Simulation summary

PbMg2GeSb4 in I-4 by PBEsol -> lowest optical phonon at the zone centre (negative if imaginary) 30.47 cm⁻¹
MoW3N4 in Pm by PBEsol -> lowest optical phonon at the zone centre (negative if imaginary) 87.41 cm⁻¹, electron-phonon coupling constant λ 1.273, electrons' mean free path at 300 K 1.802 nm
CaMgZnAl in F-43m, at 6 GPa by PBEsol -> lowest optical phonon at the zone centre (negative if imaginary) 141.4 cm⁻¹
arsenopyrite-type FeAsTe, -3% uniaxial strain along [010], other dimensions held by PBEsol -> lowest optical phonon at the zone centre (negative if imaginary) 101.2 cm⁻¹